Simulation summary

compound; symmetry; theory; C11 [GPa]; C12 [GPa]; C13 [GPa]; C33 [GPa]; C44 [GPa]; C14 [GPa]
MgCdS₂; No. 160; DFT-r2SCAN; 91.5; 47.1; 41.0; 97.9; 16.2; -8.5